Computed values

Task: estimate the r2SCAN+U+rVV10 result for IrFeBr₆ [P3̄1c].
Answer: entropy of lattice vibrations at 50 K 47.2 J/(mol K), entropy of lattice vibrations at 100 K 123.2 J/(mol K), entropy of lattice vibrations at 200 K 237.6 J/(mol K), entropy of lattice vibrations at 298 K 312.0 J/(mol K), entropy of lattice vibrations at 600 K 448.0 J/(mol K) and entropy of lattice vibrations at 1000 K 549.6 J/(mol K)

Task: estimate the PBEsol+DMFT result for Co₂Pd₃ [Cmmm].
Answer: linear specific heat coefficient γ 173.40 mJ/(mol K²)

Q: What does r²SCAN give for RbVO3 [Pbcm]?
A: The entropy of lattice vibrations at 50 K is 21.5 J/(mol K), the entropy of lattice vibrations at 100 K is 52.5 J/(mol K), the entropy of lattice vibrations at 200 K is 101.0 J/(mol K), the entropy of lattice vibrations at 298 K is 136.5 J/(mol K), the entropy of lattice vibrations at 600 K is 210.5 J/(mol K) and the entropy of lattice vibrations at 1000 K is 271.0 J/(mol K).

Q: What does r²SCAN give for SnCa₂N [Cmcm]?
A: The convex hull distance ΔE_hull is 13 meV/atom, the cohesive energy Ec is 3.92 eV atom⁻¹, the electronic DOS g(EF) is 0.16 per eV per atom, the unrenormalised electronic heat capacity coefficient is 1.52 mJ/(mol K²), the density is 4.08 g/cm^3 and the formation energy E_f calculated with spin–orbit coupling (SOC) is -0.871 eV atom⁻¹.

Task: estimate the r2SCAN+rVV10 result for Ag₃SbSe₂S₂ [C2].
Answer: isochoric heat capacity CV at T = 50 K 90.4 J/(mol K), isochoric heat capacity CV at T = 100 K 141.6 J/(mol K), isochoric heat capacity CV at T = 200 K 179.2 J/(mol K), isochoric heat capacity CV at T = 298 K 189.6 J/(mol K), isochoric heat capacity CV at T = 600 K 196.8 J/(mol K) and isochoric heat capacity CV at T = 1000 K 198.4 J/(mol K)

Task: estimate the r²SCAN result for Co₁₁TiZr [Imm2].
Answer: convex hull distance ΔE_hull 26 meV/atom, cohesive energy Ec 4.91 eV atom⁻¹, electronic DOS g(EF) 0.75 per eV per atom, unrenormalised electronic heat capacity coefficient 22.9 mJ/(mol K²) and density 8.33 g/cm^3

Q: What does r²SCAN give for Ni₂ScY [Amm2]?
A: The convex hull distance ΔE_hull is 38 meV/atom, the cohesive energy Ec is 4.75 eV atom⁻¹, the electronic DOS g(EF) is 0.74 per eV per atom, the unrenormalised electronic heat capacity coefficient is 7.00 mJ/(mol K²) and the density is 5.72 g/cm^3.

Q: What does PBEsol+DMFT give for NiCu₂Ir₂ [R3̄m] (on the lattice of Ir2Cu2Pd)?
A: The linear specific heat coefficient γ is 15.715 mJ/(mol K²).

Q: What does PBEsol+DMFT give for Co₄TiZrSc₂ [P4/mmm] (+1.2% biaxial strain in the (100) plane)?
A: The linear specific heat coefficient γ is 36.184 mJ/(mol K²).

Task: estimate the r²SCAN result for SrRuO3 [P63/mmc].
Answer: convex hull distance ΔE_hull 44 meV/atom, cohesive energy Ec 5.33 eV atom⁻¹, electronic DOS g(EF) 0.27 per eV per atom, unrenormalised electronic heat capacity coefficient 3.15 mJ/(mol K²) and density 6.22 g/cm^3
In the lab, SrRuO3 (Pnma) shows a Sommerfeld coefficient of 33 mJ/(mol K²). In the lab, SrRuO3 (orthorhombic, Pnma) shows a density of 6.484 g/cm³.

Q: What does r²SCAN give for MgPd2Ga [Cmcm]?
A: The convex hull distance ΔE_hull is 6 meV/atom, the cohesive energy Ec is 3.89 eV atom⁻¹, the electronic DOS g(EF) is 0.35 per eV per atom, the unrenormalised electronic heat capacity coefficient is 3.32 mJ/(mol K²) and the density is 8.52 g/cm^3.

Task: estimate the r²SCAN result for delta-YH₂.
Answer: convex hull distance ΔE_hull 0.0 meV/atom, cohesive energy Ec 3.73 eV atom⁻¹, electronic DOS g(EF) 0.22 per eV per atom, unrenormalised electronic heat capacity coefficient 1.53 mJ/(mol K²) and density 4.29 g/cm^3
Measurements on YH2 (Fm-3m) find a density of 4.29 g/cm³ (fcc).

Q: What does r²SCAN give for ZnCu₂La [R3̄m]?
A: The convex hull distance ΔE_hull is 19 meV/atom, the cohesive energy Ec is 3.53 eV atom⁻¹, the electronic DOS g(EF) is 0.62 per eV per atom, the unrenormalised electronic heat capacity coefficient is 5.88 mJ/(mol K²) and the density is 7.13 g/cm^3.

Task: estimate the r²SCAN result for Nb6MoPt [I4/mmm].
Answer: convex hull distance ΔE_hull 75 meV/atom, cohesive energy Ec 6.45 eV atom⁻¹, electronic DOS g(EF) 0.79 per eV per atom, unrenormalised electronic heat capacity coefficient 14.80 mJ/(mol K²), density 10.18 g/cm^3 and formation energy E_f calculated with spin–orbit coupling (SOC) -0.211 eV atom⁻¹

Q: What does r2SCAN+rVV10, harmonic give for CuZr₅ScTe₂ [Amm2] (element: Te)?
A: The high-to-low edge ratio of the lowest-lying vibrational band gap at the r2SCAN level (1 if no gap opens) is 1, the r2SCAN zero-point vibrational energy is 28.8 meV/atom, the phonon entropy at 298 K calculated with r2SCAN is 307.8 J/(mol K), the average vibrational frequency of Te (r2SCAN) is 136 1/cm, the tellurium mean force constant ⟨F⟩ calculated with r2SCAN is 154 N/m and the one-dimensional root-mean-square displacement of tellurium at 0 K from r2SCAN is 0.0332 Å.

Task: estimate the r2SCAN+rVV10, harmonic, at constant volume result for rock-salt YBi [Fm-3m].
Answer: harmonic heat capacity at 298 K by r2SCAN 48.6 J/(mol K)

Task: estimate the r²SCAN result for α-Bi₂B₈O₁₅.
Answer: entropy of lattice vibrations at 50 K 42 J/(mol K), entropy of lattice vibrations at 100 K 118 J/(mol K), entropy of lattice vibrations at 200 K 252 J/(mol K), entropy of lattice vibrations at 298 K 370 J/(mol K), entropy of lattice vibrations at 600 K 665 J/(mol K) and entropy of lattice vibrations at 1000 K 940 J/(mol K)

Q: What does r2SCAN+rVV10 give for BiIn₄Te₂ [C2/m]?
A: The convex hull distance ΔE_hull is 105 meV/atom, the cohesive energy Ec is 2.75 eV atom⁻¹, the electronic DOS g(EF) is 0.32 per eV per atom, the unrenormalised electronic heat capacity coefficient is 5.32 mJ/(mol K²), the density is 6.71 g/cm^3 and the formation energy E_f calculated with spin–orbit coupling (SOC) is -0.153 eV atom⁻¹.

Task: estimate the r²SCAN result for Au₅Sc [C2/m].
Answer: convex hull distance ΔE_hull 63 meV/atom, cohesive energy Ec 3.95 eV atom⁻¹, electronic DOS g(EF) 0.38 per eV per atom, unrenormalised electronic heat capacity coefficient 5.34 mJ/(mol K²), density 15.95 g/cm^3 and formation energy E_f calculated with spin–orbit coupling (SOC) -0.432 eV atom⁻¹

Q: What does a learned potential, harmonic, at constant volume, without any electrons' part, on a structure that the potential relaxed and DFT didn't give for Sn₁₃Ga₁₀Sr₄ [I4̄3m] (element: Sr)?
A: The harmonic phonon heat capacity at 298 K calculated with a machine-learned potential is 651 J/(mol K).

Q: What does r2SCAN+rVV10 give for UCu₂Tl₂Te₄ [C2/m]?
A: The convex hull distance ΔE_hull is 7 meV/atom, the cohesive energy Ec is 3.73 eV atom⁻¹, the electronic DOS g(EF) is 0.26 per eV per atom, the unrenormalised electronic heat capacity coefficient is 5.58 mJ/(mol K²), the density is 8.15 g/cm^3 and the formation energy E_f calculated with spin–orbit coupling (SOC) is -0.472 eV atom⁻¹.

Task: estimate the r2SCAN+rVV10 result for (Bi₂O₃)₀.₄₆(PbO)₀.₃₅(ZnO)₀.₁₉ glass (remark: a learned potential made the glass; the cells have voids).
Answer: phonon contribution to the entropy at 300 K 3.72 k_B per atom and zero-point energy (ZPE) 47.2 meV/atom

Task: estimate the r2SCAN, harmonic result for SnZnCu₂Se₂S₂ [Fmm2].
Answer: r2SCAN zero-point vibrational energy 31.4 meV/atom and phonon entropy at 298 K calculated with r2SCAN 280.8 J/(mol K)

Q: What does r2SCAN+rVV10 give for (HfO₂)₀.₈₁₈(Al₂O₃)₀.₁₀₅(SiO₂)₀.₀₇₇ glass (remark: a learned potential made the glass)?
A: The phonon contribution to the entropy at 300 K is 2.24 k_B per atom and the zero-point energy (ZPE) is 74.1 meV/atom.